| crystal | space group | theory | result |
|---|---|---|---|
| Na5Ce3Te8 | R-3m, #166 | r²SCAN+rVV10 | states at Fermi level with spin-orbit coupling 0.70 per eV per atom |
| Ba3PtAu | C2/m | r2SCAN | states at Fermi level with spin-orbit coupling 0.62 per eV per atom |
| Hf4Fe3Ni | Pmmm, #47 | r2SCAN | states at Fermi level with spin-orbit coupling 0.50 per eV per atom; cohesive energy with spin-orbit coupling 5.52 eV/atom |
| ordered BaMg1.5Zn0.5Sn2 | P-4m2, #115 | r2SCAN | states at Fermi level with spin-orbit coupling 0.21 per eV per atom |